Simulation summary

When a single tungsten impurity atom in MnP-type GeNi is calculated with DFT (r2SCAN) (remark: it replaces Ni; with a chemical potential of -0.53 eV for the replaced atom), the solution energy E_sol (elemental solute reference) is 1.50 eV.

We ran DFT (r2SCAN) on a dilute W solute in Ag (Fm-3m) (remark: it replaces Ag) and found that its solution energy E_sol (elemental solute reference) is 3.61 eV, its E_sol at the solubility limit is 3.61 eV, its volume change is -0.7 Å³ per solute atom, its impurity moment μ_imp is 1.9 μB and its strongest solute–vacancy binding energy among neighboring sites is -0.15 eV.

When a single silicon impurity atom in η-carbide-type Fe₃NW₃ is calculated with DFT (r2SCAN) (remark: it replaces Fe; with a chemical potential of 0.0 eV for the replaced atom), the solution energy E_sol (elemental solute reference) is -1.57 eV.

We ran DFT (r2SCAN) on a single antimony impurity atom in MnP-type NiSi (remark: it replaces Si; with a chemical potential of -0.31 eV for the replaced atom) and found that its solution energy E_sol (elemental solute reference) is 1.35 eV.